Simulation summary

r2SCAN gives Sc2GaN3 in P63/mmc a theoretical density of 4.43 g/cm³, an E_hull (compound itself excluded from the hull) of 236 meV atom⁻¹ and a cohesion energy of 5.64 eV per atom.
r2SCAN+rVV10 gives AuRh2Te4 in P-1 a theoretical density of 9.21 g/cm³, an E_hull (compound itself excluded from the hull) of 57 meV atom⁻¹, a cohesion energy of 3.99 eV per atom and a total density of states (TDOS) at EF of 0.29 per eV per atom.